Compound	Space group	Functional	Remark	Result
CaCrOS	Cmc21, orthorhombic	AM05	-	net moment per formula unit 0.00 μB
ScRuSi	Pnma	DFT-r2SCAN	-	magnetic moment 0.00 μB per formula unit
V9FeC6	I4/m, tetragonal	DFT-PBE	another spin order may be lower	total spin moment 1.30 μB per formula unit
MgTeO4	P21/c, monoclinic	DFT-HSE06	-	magnetic moment per formula unit 0.00 μB
Nb3VO8	Cm, monoclinic	DFT-r2SCAN	-	total spin moment 0.00 μB per formula unit
Na3Lu(PO4)2	Pnnm, orthorhombic	r2SCAN0	-	net moment 0.00 μB/formula unit
Mn3Zn2Ge5	P21/m, monoclinic	DFT-r2SCAN	the magnetic order is undecided	total magnetic moment 9.38 μB per formula unit
Y3Pt2Ge2Sb	Cmcm, orthorhombic	DFT-r2SCAN	-	total magnetic moment 0.00 μB/formula unit
silver thioarsenate (Ag3AsS4)	I-42m, tetragonal	r2SCAN+rVV10	-	net moment per formula unit 0.00 μB
CsLaTiO4	P4/nmm, tetragonal	DFT-HSE06	-	magnetic moment 0.00 μB/formula unit
cubic BaSnO3	Pm-3m	r2SCAN+rVV10	-	magnetic moment 0.00 μB/formula unit
Cs2LiCrF6	P-3m1, trigonal	MS-B86bl	-	total magnetization per formula unit 3.0 μ_B
KRbCo4Se4	Cmmm, orthorhombic	DFT-r2SCAN	doubtful: it relaxed to a cell whose proportions differ from the given one's by over 8%; another spin order may be lower	total magnetic moment 9.92 μB per formula unit
RuCo4Ni2	Cm, monoclinic	DFT-PBEsol	another spin order may be lower	total spin moment 7.24 μB/formula unit
CrFeB8	P21212, orthorhombic	DFT-r2SCAN	-	total spin moment per formula unit 0.00 μB
LaPtP	P63/mmc	DFT-PBE	-	total magnetization per formula unit 0.00 μ_B
ScGeBi	Cmcm, orthorhombic	DFT-r2SCAN	-	magnetic moment 0.00 μB/formula unit
SrMnGa	P4/nmm, tetragonal	DFT-HSE06	another spin order may be lower	net moment 4.00 μB/formula unit
Pb4Mn4PAs3	Pmm2, orthorhombic	DFT-PBEsol	-	total spin moment 0.05 μB per formula unit
3R-tantalum(IV) sulfide	-	optB86b-vdW	-	net magnetic moment 0.00 μB/formula unit
Na2IrTl	Fm-3m, cubic	DFT-r2SCAN	-	magnetic moment 0.00 μB/formula unit
Cs2GeF6	Fm-3m	DFT-r2SCAN	-	magnetic moment 0.00 μB/formula unit
CaCu4In	F-43m, cubic	DFT-r2SCAN	-	magnetic moment 0.00 μB per formula unit
Mn2ZnAs2	P-3m1, trigonal	revPBE+D3	D3 may have made this false; in its own antiferromagnetic order	net moment 0.00 μB/formula unit
Mn2PCl	P3m1, trigonal	HSE03	-	total magnetization per formula unit 0.01 μ_B
ZrNb6	R-3, rhombohedral	DFT-r2SCAN	-	magnetic moment 0.00 μB/formula unit
1T-titanium ditelluride	P-3m1, trigonal	r2SCAN+D3	-	magnetic moment 0.00 μB/formula unit
RaBaHf2O6	Fm-3m	DFT-r2SCAN	-	total magnetic moment 0.00 μB per formula unit
HgMn4S2Te3	R3m	r2SCAN+rVV10	not the ground state	magnetic moment per formula unit 20.00 μB
Yb2CdS4 thiospinel	-	r2SCAN+D4	in its own antiferromagnetic order	total spin moment 0.00 μB per formula unit
ScTi9N9	P-1	DFT-r2SCAN	-	net moment 0.00 μB/formula unit
CrAs2Se6	R3, rhombohedral	DFT-HSE06	another spin order may be lower	total magnetic moment 2.38 μB per formula unit